Cr4Ni (Fmmm), (010) surface, 7.7 Å film by PET-OMat-S (machine-learned potential) => surface energy σ 2.83 J/m²
intermetallic Mg6Pt (Cmcm) by r2SCAN meta-GGA => avg. Bader vol. (Mg) 11.0 Å3, avg. Bader vol. (Pt) 63.1 Å3
Bi2MgCdZnBr12 (P312) by r2SCAN meta-GGA => rigidity modulus 6 GPa, Young's modulus 14 GPa
europium titanate (Pm-3m) by HSE06 hybrid DFT => theoretical VBM–CBM gap 0.62 eV
intermetallic NbV2Ga2 (P4/mbm) by r2SCAN meta-GGA => interband part of Im ε(ω) at a photon energy of 0.5 eV 48, interband part of Im ε(ω) at a photon energy of 0.75 eV 42, interband part of Im ε(ω) at a photon energy of 1 eV 36, interband part of Im ε(ω) at a photon energy of 1.25 eV 31, interband part of Im ε(ω) at a photon energy of 1.5 eV 29, interband part of Im ε(ω) at a photon energy of 2 eV 23
LiErW2O8 (lithium erbium tungsten oxide) (P2/c), 300 K by r2SCAN meta-GGA => upper cut-off frequency enclosing 50% of the integrated spectral thermal conductivity κ(ω) 62 cm⁻¹, upper cut-off frequency enclosing 90% of the integrated spectral thermal conductivity κ(ω) 392 cm⁻¹
cinnabar-type mercury telluride by r2SCAN+rVV10 => hull distance 9 meV/atom, cohesive energy per atom 1.78 eV/atom, crystallographic density Dx 8.84 g/cc, formation enthalpy with spin-orbit coupling -0.161 eV/atom; vs observed: HgTe (F-43m): cohesive energy = 71.7 kcal/mol, density = 8.17 g/cm³, formation enthalpy = -7.6 kcal/mol, or -0.165 eV/atom (298 K)
intermetallic CrMnFe2 (P4mm) by r2SCAN meta-GGA => average partial charge on chromium by Bader partitioning 0.33 e, average partial charge on manganese by Bader partitioning 0.02 e, average partial charge on iron by Bader partitioning -0.17 e